Simulation summary

[HSE06+SOC] hexagonal trilithium phosphide [P63/mmc]: intrinsic a-axis thermopower at 900 K = -225 uV/K, Seebeck coefficient along c at zero doping and T = 900 K = -668 uV/K
[r²SCAN+U] RbBiCoF6 [P3]: on-site magnetic moment m_Co = 2.63 Bohr magnetons
[r²SCAN+rVV10 shifted to the HSE06 gap] Rb2KCaCl5 [Immm]: photon energy at which the direct absorption coefficient reaches 1 μm⁻¹ = 6.00 eV, calculated blueshift of the absorption onset from the bandgap = 0.27 eV, photon energy at which the direct absorption coefficient reaches 10 μm⁻¹ = 7.09 eV, direct absorption coefficient at 589 nm = 0.00 per μm, ideal solar cell efficiency for a 0.5 μm thick absorber with direct absorption only = 0.0 %
[PET-MAD-S 1.6 (machine-learned potential)] Ti3GaB [Pm-3m]: cell volume per atom = 15.2 A^3/atom
[DFT-r2SCAN] La3SnO6 [R-3], 119Sn Mössbauer spectrum: average Mössbauer isomer shift (IS) referenced to CaSnO3 or SnO2 = 2.22 mm/s
[r²SCAN+U] orthorhombic YFeO3 [Pnma]: yttrium 4d occupation number per atom = 1.2, centre of gravity of the occupied Y 4d states with respect to the top of the valence band = -3.06 eV, iron 3d occupation number per atom = 5.7, centre of gravity of the occupied Fe 3d states with respect to the top of the valence band = -5.45 eV, oxygen 2p occupation number per atom = 5.1, centre of gravity of the occupied O 2p states with respect to the top of the valence band = -2.48 eV
[GFN1-xTB (tight binding)] Be4Te3Se [Amm2]: lowest zone-centre optic mode frequency (negative when imaginary) = 41.14 cm⁻¹
[r²SCAN+U] RaPuF6 [R-3m]: nearest-neighbour bond length d(Pu–F) = 2.17 Å, nearest-neighbour bond length d(Ra–F) = 2.68 Å
[DFT-r2SCAN] Y3CO2 [Immm]: formation enthalpy = -2.40 eV/atom
[DFT-r2SCAN] Nb2Ru3Sn [Cmmm]: density of states at the Fermi level = 0.87 per eV per atom
[BLYP] NiGaP [F-43m]: D(E) averaged from about 0.2 eV below to about 0.2 eV above EF = 0.358 states/eV per atom, average vF = 6.208 10⁵ m/s
[mBEEF] MoTaN [P4/nmm]: calculated band gap Eg = 0.00 eV